At the r2SCAN+U+rVV10 level, Cl₂Mn₃O₈Sr₄ [I4/mmm, no. 139] shows a √⟨u²⟩ per Cartesian component for Sr at 298 K of 0.077 Å, a √⟨u²⟩ per Cartesian component for Mn at 298 K of 0.056 Å, a √⟨u²⟩ per Cartesian component for O at 298 K of 0.086 Å and a √⟨u²⟩ per Cartesian component for Cl at 298 K of 0.094 Å.
At the PET-OMat-S (machine-learned potential) level, Ni₂Zn₃Zr [P6/mmm, no. 191] shows a lowest zone-center optical phonon frequency (negative if imaginary) of 43.58 cm⁻¹.
According to r2SCAN meta-GGA, the (102) Ga₃RhSc surface [Pnma, no. 62] has an E_surf of 1.29 J m-2.
According to r2SCAN meta-GGA, CuNiPdZn [F4̄3m, no. 216] has an incompressibility of 175 GPa.
According to PET-OMAD-S (machine-learned potential), Mo₅Nb₃ [P4̄m2, no. 115] has an elastic modulus C44 of 55.19 GPa, a Poisson's ratio from the Hill-averaged bulk and shear moduli of 0.352, an aggregate compressional wave velocity V_P of 5.648 km s⁻¹, an aggregate shear-wave velocity V_S of 2.698 km s⁻¹ and a θ_D from elastic constants of 358.3 K.
According to r2SCAN meta-GGA, K₂Li₄O₆U [P3̄m1, no. 164] (remark: has imaginary modes) has a maximum imaginary frequency in the phonon spectrum (given as negative) of -191 cm⁻¹ and a largest phonon frequency in the Brillouin zone of 746 cm⁻¹.
According to HSE06 hybrid DFT, Bi₅Nb₂O₁₂ [C2/m, no. 12] has a theoretical electronic band gap of 1.62 eV.
At the r2SCAN meta-GGA level, Ba₆Lu₂O₁₈W₃ [R3̄m, no. 166] (at a temperature of 600 K) shows a cubic force at classical thermal amplitudes (% of harmonic) of 22, a percentage contribution of four-phonon processes to the scattering of heat-carrying phonons of 19 and a percent of lattice heat conduction due to interband phonon tunneling of 40.
At the r2SCAN meta-GGA level, CuLaMg₄ [Pmma, no. 51] shows an abs. cross section per particle volume (small sphere in water, 400–700 nm) of 20 μm²/μm³ and an abs. cross section per particle volume (small sphere in water, 700–1350 nm) of 3.9 μm²/μm³.
At the DFT-LDA level, monoclinic scandium oxide fluoride [P2₁/c, no. 14] shows a theoretical direct band gap of 4.536 eV.
At the r2SCAN meta-GGA level, the 193Ir Mössbauer spectrum of Ba3CaIr2O9 [C2/c] shows an Ir isomer shift δ (vs. Ir metal) of 0.13 mm/s.
At the r2SCAN meta-GGA level, Ag₈MgSn₂ [C2/m, no. 12] shows a bandgap calculated with spin–orbit coupling (SOC) of 0.00 eV.